Al₃PtBa (space group No. 107)
functional: LDA
DOS within ~0.2 eV of E_F: 0.546 states/eV per atom

AlZn₃ (space group No. 12), +1% (010) biaxial strain
functional: r2SCAN
DOS within ~0.2 eV of E_F: 0.275 states/eV per atom
mean magnitude of the group velocity on the Fermi surface: 13.90 10⁵ m/s

PtZrS₃Te (space group No. 156), cell parameters taken from ZrHfS₃Te
functional: r2SCAN+rVV10
DOS within ~0.2 eV of E_F: 0.245 states/eV per atom

Pt₃Pd₃Co (space group No. 160)
functional: r2SCAN
DOS within ~0.2 eV of E_F: 1.229 states/eV per atom
spin polarisation of the electronic states near the Fermi level: -32.11 %
maximum site-projected spin moment: 2.194 μB

PtIr₅ (space group No. 65), -1% (001) biaxial strain
functional: HSE06
DOS within ~0.2 eV of E_F: 0.799 states/eV per atom
strain energy E_s: 5.766 meV/atom
half-trace of the in-plane stress tensor (compression negative): -6.782 GPa

Cu₂Nb (space group No. 139)
functional: BEEF-vdW
DOS within ~0.2 eV of E_F: 0.737 states/eV per atom
mean magnitude of the group velocity on the Fermi surface: 5.463 10⁵ m/s
G_Hill: 49.87 GPa
Hill-averaged Young's modulus: 133.7 GPa
elastic stiffness coefficient c11: 205.6 GPa
elastic stiffness coefficient c12: 106.5 GPa

La2Ru2Zn (space group Immm)
functional: WC
DOS within ~0.2 eV of E_F: 0.631 states/eV per atom

Ni₃TiSiGe (space group No. 187), pressure: 6 GPa
functional: WC
DOS within ~0.2 eV of E_F: 0.704 states/eV per atom